First-principles data

Calculations on Al<sub>6</sub>RuCu<sub>5</sub> (space group No. 65) with PBEsol yield a volume of the conventional unit cell of 309.8 Å³, a number of atoms in the cell of 24 and a volume per atom of 12.91 Å³.

With r²SCAN+rVV10, we obtain for InTlF<sub>2</sub> (space group No. 11) a volume of the conventional unit cell of 159.8 Å³ and a number of atoms in the cell of 8.

With rVV10, we obtain for Zn2HgP6F6 (space group C2/m) a volume of the conventional unit cell (30 atoms) of 491.4 Å³.

Calculations on Al<sub>2</sub>O<sub>3</sub> (space group No. 160) with PBE yield a volume of the conventional unit cell (hexagonal axes) of 139.6 Å³ and a number of atoms in the cell of 15.

Calculations on zinc blende CdSe (space group No. 216) with LDA yield a volume of the conventional unit cell of 220.3 Å³ and a number of atoms in the cell of 8.

Calculations on InAgS<sub>2</sub> (space group No. 166) with HSE06 yield a volume of the conventional unit cell (hexagonal axes) of 240.7 Å³ and a number of atoms in the cell of 12.

Calculations on VO<sub>2</sub> (space group No. 12) with r²SCAN yield a volume of the conventional unit cell (Z = 6) of 185.6 Å³ and a volume per atom of 10.31 Å³.

With PBE, we obtain for Hg<sub>2</sub>AsF (space group No. 160) a volume of the conventional unit cell (hexagonal axes) of 321.4 Å³, a number of atoms in the cell of 12 and a volume per atom of 26.78 Å³.